Calculated properties

SrRuFeP2 (space group I-4m2) by SCAN -> cell volume V (10 atoms) 173.2 Å³
hexagonal Ni₂Mo₃O₈ (nickel molybdenum oxide) (space group P6₃mc, no. 186) by HSE06+D3 (remark: D3 may have made this false) -> cell volume V (Z = 2) 275.1 Å³
cubic Ge₃N₄ (space group I4̄3d, no. 220) by PBEsol -> cell volume V (Z = 4) 315.5 Å³
trigonal intermetallic CoNi₂Cu (space group P3m1, no. 156) by EAM (force field) -> cell volume V 45.01 Å³, number of atoms in the cell 4
rhombohedral CdS₄TeZn₄ (space group R3m, no. 160) by PBE -> cell volume V (hexagonal axes) 687.8 Å³, number of formula units Z 3
monoclinic Ag₂Se₂SiTe₂Zn (space group C2, no. 5) by r2SCAN+rVV10 -> cell volume V (16 atoms) 422.4 Å³, volume per atom 26.40 Å³
trigonal Hf₂S₂Se₄Sn (space group P3m1, no. 156) by r2SCAN+D3(BJ) -> cell volume V (Z = 1) 220.7 Å³
trigonal intermetallic NbWMo (space group P3m1, no. 156) by HSE06 -> cell volume V (3 atoms) 48.55 Å³
tetragonal Mg₂LaNbO₆ (magnesium lanthanum niobium oxide) (space group I4/m, no. 87) by r2SCAN -> cell volume V 276.5 Å³, number of formula units Z 2
cubic PbBr₄ (lead bromide) (space group P4̄3m, no. 215) by LDA -> cell volume V 156.9 Å³, number of formula units Z 1, volume per atom 31.38 Å³
orthorhombic ZrSnO₄ (zirconium tin oxide) (space group Cmmm, no. 65) by PBEsol -> cell volume V 150.3 Å³, number of atoms in the cell 12, volume per atom 12.53 Å³
LiO (space group P42/mmc) by PET-OMAD-S (machine-learned potential) -> cell volume V (4 atoms) 42.32 Å³, volume per atom 10.58 Å³